| compound | space group | functional | result |
|---|---|---|---|
| Au$_2$MnSn | #123 | r2SCAN | Mn-site μ$_{spin}$ magnitude (incl. SOC) 4.26 μ_B; total spin magnetic moment with spin-orbit coupling 4.34 μB per formula unit |
| Ba$_2$ZrWO$_6$ | #139 | r2SCAN+U | W-site μ$_{spin}$ magnitude (incl. SOC) 0.85 μ_B |
| Rb$_2$Y$_2$NpS$_6$ | #12 | r2SCAN+rVV10 | Np-site μ$_{spin}$ magnitude (incl. SOC) 2.77 μ_B |
| Ta$_3$FeAl$_2$C | #227 | r2SCAN | Fe-site μ$_{spin}$ magnitude (incl. SOC) 1.84 μ_B |
| CsAcMnS4 | P21/m | r2SCAN+rVV10 | Mn-site μ$_{spin}$ magnitude (incl. SOC) 2.69 μ_B |
| TaCoRuAl | #216 | r2SCAN | Co-site μ$_{spin}$ magnitude (incl. SOC) 1.35 μ_B |
| Ti2TaRh3 | P2/m | r2SCAN | Ti-site μ$_{spin}$ magnitude (incl. SOC) 0.15 μ_B; Ta-site μ$_{spin}$ magnitude (incl. SOC) 0.20 μ_B |
| UCoSn | P-62m | r2SCAN | U-site μ$_{spin}$ magnitude (incl. SOC) 2.07 μ_B; total spin magnetic moment with spin-orbit coupling 2.04 μB per formula unit |
| HfTiMnIn | #99 | r2SCAN | Hf-site μ$_{spin}$ magnitude (incl. SOC) 0.35 μ_B; Ti-site μ$_{spin}$ magnitude (incl. SOC) 0.95 μ_B; Mn-site μ$_{spin}$ magnitude (incl. SOC) 2.69 μ_B; total spin magnetic moment with spin-orbit coupling 0.87 μB per formula unit |
| Ni$_2$Pt | #8 | r2SCAN | Ni-site μ$_{spin}$ magnitude (incl. SOC) 0.90 μ_B; Pt-site μ$_{spin}$ magnitude (incl. SOC) 0.31 μ_B; total spin magnetic moment with spin-orbit coupling 1.96 μB per formula unit |
| Na$_4$PuMo$_4$O$_{16}$ | #88 | r2SCAN+U | Pu-site μ$_{spin}$ magnitude (incl. SOC) 3.45 μ_B; total spin magnetic moment with spin-orbit coupling 3.84 μB per formula unit |
| NaSr$_2$IrO$_6$ | #14 | r2SCAN | Ir-site μ$_{spin}$ magnitude (incl. SOC) 0.68 μ_B |
| TlRuCl6 | C2/c | r2SCAN+rVV10 | Ru-site μ$_{spin}$ magnitude (incl. SOC) 1.58 μ_B |
| MnAl$_2$I$_6$Cl$_2$ | #12 | r2SCAN+U+rVV10 | Mn-site μ$_{spin}$ magnitude (incl. SOC) 4.54 μ_B |
| Rb$_2$GaPuBr$_6$ | #14 | r2SCAN+U | Pu-site μ$_{spin}$ magnitude (incl. SOC) 4.64 μ_B |
| Tl$_2$Ag$_2$PuSe$_4$ | #12 | r2SCAN+rVV10 | Pu-site μ$_{spin}$ magnitude (incl. SOC) 4.09 μ_B |
| MgHfCoPt | #216 | r2SCAN | Co-site μ$_{spin}$ magnitude (incl. SOC) 1.56 μ_B |
| ZrMnIr2 | P4/mmm | r2SCAN | Mn-site μ$_{spin}$ magnitude (incl. SOC) 3.91 μ_B |
| Cs$_3$Ca$_2$PuCl$_9$ | #164 | r2SCAN+U | Pu-site μ$_{spin}$ magnitude (incl. SOC) 5.29 μ_B; total spin magnetic moment with spin-orbit coupling 5.86 μB per formula unit |
| Fr$_2$TcF$_7$ | #15 | r2SCAN | Tc-site μ$_{spin}$ magnitude (incl. SOC) 1.15 μ_B |
| PbEu2SnTe4 | P4/mmm | r2SCAN+rVV10 | Eu-site μ$_{spin}$ magnitude (incl. SOC) 6.83 μ_B |
| PdAuS$_2$ | #166 | r2SCAN | Pd-site μ$_{spin}$ magnitude (incl. SOC) 0.24 μ_B |
| Fr2Rh3S4 | Fmmm | r2SCAN+rVV10 | Rh-site μ$_{spin}$ magnitude (incl. SOC) 0.72 μ_B; total spin magnetic moment with spin-orbit coupling 2.99 μB per formula unit |
| Ca$_6$PuO$_8$ | #225 | r2SCAN+U | Pu-site μ$_{spin}$ magnitude (incl. SOC) 3.43 μ_B; total spin magnetic moment with spin-orbit coupling 3.86 μB per formula unit |